Simulation summary

1. BaGaSnSb3 (No. 11): DFT-r2SCAN mean density of states in a window of roughly ±0.4 eV centred on EF 0.202 states/eV per atom
2. NdFeSi3 (No. 42): DFT-r2SCAN mean density of states in a window of roughly ±0.4 eV centred on EF 0.553 states/eV per atom, spin polarisation near the Fermi level 14.80 %, highest spin magnetic moment among all atomic sites 3.061 Bohr magnetons
3. Rh2AuIn (P4/mmm), Ga substituting for Au, 12.5% Ga: DFT-PBEsol mean density of states in a window of roughly ±0.4 eV centred on EF 0.793 states/eV per atom
4. Hf2NbVN4 (No. 2), P-1 atomic arrangement with 80% mixed pairs: DFT-r2SCAN mean density of states in a window of roughly ±0.4 eV centred on EF 0.218 states/eV per atom, energy relative to the Cm ordering -5.018 meV atom⁻¹
5. Sc3RuAl2 (No. 123), neutral scandium-on-ruthenium antisite defect, periodic cell with 24 atoms: TM mean density of states in a window of roughly ±0.4 eV centred on EF 0.549 states/eV per atom
6. SrCo6S8 (No. 148), neutral cobalt vacancy defect, periodic cell with 30 atoms: DFT (LDA) (remark: doubtful: the average over energy may be far from the value at the Fermi level itself, and can even change the other way) mean density of states in a window of roughly ±0.4 eV centred on EF 0.690 states/eV per atom
7. ordered ZrS0.5Se1.25Te0.25 (No. 156): DFT (LDA) mean density of states in a window of roughly ±0.4 eV centred on EF 0.200 states/eV per atom
8. TaFePt2 (No. 139), parallel spin configuration: TM mean density of states in a window of roughly ±0.4 eV centred on EF 0.517 states/eV per atom, spin polarisation near the Fermi level -40.78 %, highest spin magnetic moment among all atomic sites 2.376 Bohr magnetons
9. Rh2Pd (No. 164), silver atom occupying a palladium lattice site, 1/9 substitution: DFT-HSE06 mean density of states in a window of roughly ±0.4 eV centred on EF 1.024 states/eV per atom
10. YSn3Sb4 (Pm-3m): AM05 mean density of states in a window of roughly ±0.4 eV centred on EF 0.553 states/eV per atom
11. MnAl2 (Fddd), neutral Al vacancy, 24-atom cell: HSE12 mean density of states in a window of roughly ±0.4 eV centred on EF 0.383 states/eV per atom, spin polarisation near the Fermi level -36.75 %, net μ_spin per cell 25.97 Bohr magnetons, highest spin magnetic moment among all atomic sites 3.877 Bohr magnetons
12. Mo3B2 (P4/mbm), Al substituting for Mo (6-fold site), 1 in 18: DFT (LDA) mean density of states in a window of roughly ±0.4 eV centred on EF 0.491 states/eV per atom
13. Nb3WAl2 (No. 123): DFT-r2SCAN mean density of states in a window of roughly ±0.4 eV centred on EF 0.697 states/eV per atom, maximum phonon frequency at Γ (simulation cell) 328.8 cm⁻¹
14. Y6PtTe3S2 (No. 12), chlorine atom occupying a sulfur lattice site, 1/8 substitution: DFT-HSE06 mean density of states in a window of roughly ±0.4 eV centred on EF 0.320 states/eV per atom
15. C26H12Br4FeO2S12 (No. 15), +2% equibiaxial strain in (001): DFT-r2SCAN mean density of states in a window of roughly ±0.4 eV centred on EF 0.076 states/eV per atom, spin polarisation near the Fermi level -23.78 %, highest spin magnetic moment among all atomic sites 3.847 Bohr magnetons
16. Si11C3 (Cm), Sn substituting for Si (site 7 of 11), 1 in 33: r2SCAN+SOC mean density of states in a window of roughly ±0.4 eV centred on EF 0.136 states/eV per atom
17. ScTaRuIr (No. 216), molybdenum atom occupying a tantalum lattice site, 1/8 substitution: DFT-r2SCAN mean density of states in a window of roughly ±0.4 eV centred on EF 0.789 states/eV per atom
18. TiRuNiAl (No. 216), copper atom occupying a nickel lattice site, 1/8 substitution: r2SCAN+rVV10 mean density of states in a window of roughly ±0.4 eV centred on EF 0.632 states/eV per atom
19. Ti3Cr2Si3 (P63/mcm), Nb substituting for Ti, 1 in 12: DFT-HSE06 mean density of states in a window of roughly ±0.4 eV centred on EF 0.446 states/eV per atom
20. Mo2WRu3Ni6 (C2/m): DFT-r2SCAN mean density of states in a window of roughly ±0.4 eV centred on EF 0.832 states/eV per atom, maximum phonon frequency at Γ (simulation cell) 255.7 cm⁻¹, mixing enthalpy with respect to P4/mmm WRuNi2 and P4/mmm MoRuNi2 -0.709 meV atom⁻¹
21. TaSn2Pt2Se10 (No. 164), under uniaxial strain of +0.8% in the [1-100] direction: r2SCAN+D3(BJ) mean density of states in a window of roughly ±0.4 eV centred on EF 0.200 states/eV per atom, strain energy per atom 0.561 meV atom⁻¹, uniaxial stress (tension positive) 0.919 GPa
22. ZrWMo2S8 (No. 187), iron atom occupying a molybdenum lattice site, 1/6 substitution: DFT-PBEsol mean density of states in a window of roughly ±0.4 eV centred on EF 0.271 states/eV per atom, spin polarisation near the Fermi level 28.75 %, net μ_spin per cell 1.875 Bohr magnetons, highest spin magnetic moment among all atomic sites 1.389 Bohr magnetons
23. AgPd2Sn (No. 123): DFT (LDA) mean density of states in a window of roughly ±0.4 eV centred on EF 0.450 states/eV per atom
24. Sc2TiGa9 (P4/mmm), neutral Ga vacancy (site 1 of 4), 24-atom cell: r2SCAN+D3(BJ) mean density of states in a window of roughly ±0.4 eV centred on EF 0.331 states/eV per atom
25. A15 Nb3Sn (Pm-3n), Mg substituting for Sn, 1 in 8: vdW-DF-cx mean density of states in a window of roughly ±0.4 eV centred on EF 1.170 states/eV per atom
26. omega-tungsten diboride: HISS mean density of states in a window of roughly ±0.4 eV centred on EF 0.213 states/eV per atom
27. Co3In7 (No. 229), neutral indium vacancy defect (7-fold site), periodic cell with 40 atoms: r2SCAN+rVV10 mean density of states in a window of roughly ±0.4 eV centred on EF 0.505 states/eV per atom, spin polarisation near the Fermi level -43.93 %, net μ_spin per cell 13.53 Bohr magnetons, highest spin magnetic moment among all atomic sites 1.691 Bohr magnetons
28. Zr2Co12P7 (No. 174), niobium atom occupying a zirconium lattice site (18-fold site), 1/4 substitution: optPBE-vdW mean density of states in a window of roughly ±0.4 eV centred on EF 0.766 states/eV per atom, spin polarisation near the Fermi level -17.56 %, net μ_spin per cell 10.97 Bohr magnetons, highest spin magnetic moment among all atomic sites 0.769 Bohr magnetons
29. IrCu7 (No. 225), neutral copper-on-iridium antisite defect, periodic cell with 32 atoms: DFT-PBEsol mean density of states in a window of roughly ±0.4 eV centred on EF 0.440 states/eV per atom
30. YLuAgO2 (No. 107): DFT-PBEsol mean density of states in a window of roughly ±0.4 eV centred on EF 0.196 states/eV per atom, maximum phonon frequency at Γ (simulation cell) 605.1 cm⁻¹, mixing enthalpy with respect to I4/mmm Y2AgO2 and I4/mmm Lu2AgO2 2.151 meV atom⁻¹
31. Mg5LaAg4 (No. 123), neutral silver vacancy defect (site 1 of 2), periodic cell with 40 atoms: DFT-PBEsol mean density of states in a window of roughly ±0.4 eV centred on EF 0.463 states/eV per atom
32. ordered Hf0.6Ti0.4Se1.8Te0.2 (No. 156), P = 3 GPa: DFT-HSE06 mean density of states in a window of roughly ±0.4 eV centred on EF 0.150 states/eV per atom